| crystal | space group | system | method | remark | magnetic moment per atom [μB per atom] |
|---|---|---|---|---|---|
| L12 PdCu3 | - | - | r2SCAN meta-GGA | - | 0.0 |
| triclinic Fe1 Li3 O5 Rh1 | P-1, #2 | - | r2SCAN+U | - | 0.0 |
| orthorhombic Cu11 La3 | Immm, #71 | - | r2SCAN+rVV10 | - | 0.0 |
| cubic Cl6 Cs2 Fe1 Li1(110) slab | Fm-3m, #225 | film thickness 7.1 Å | HSE06 hybrid DFT | not the ground state | 0.5 |
| Bi4MnTe7 | C2/m | - | r2SCAN+rVV10 | - | 0.0 |
| Mn4CoPdNi2 | Cmmm | at 10 GPa | r2SCAN meta-GGA | - | 2.0 |
| LiCa2Ge3 | Pnnm | - | DFT (PBEsol) | - | 0.0 |
| trigonal Li1 Ni9 Pd2 | P-3m1, #164 | - | r2SCAN+rVV10 | - | 0.6 |